DFT results

Crystal  Space group  System  Method  μn (photodiode) [cm²/(V s)]  Mobility μp of holes in the photodiode material [cm²/(V s)]
BiMgSeI3  P3m1  wavelength: 530, thickness: 500, diameter: 5, bias: 0, gap: HSE06, bands: semilocal  AMSET (on r²SCAN's bands)  8.0  3.5
monocalcium aluminate  Fd-3m  -  AMSET (on r²SCAN's bands)  217.4  7.0
Sr3SbN  P6_3/mmc  -  AMSET (on HSE06's bands)  37.9  75.7
InHf2O4N  Cmcm  wavelength: 248, thickness: 2000, diameter: 50, bias: 3, gap: HSE06, bands: semilocal  AMSET (on r²SCAN's bands)  104.7  16.7